AlTiN2 (space group P4/mmm, tetragonal) | r2SCAN+rVV10 | 633 nm reflectivity contrast between light polarizations 33 points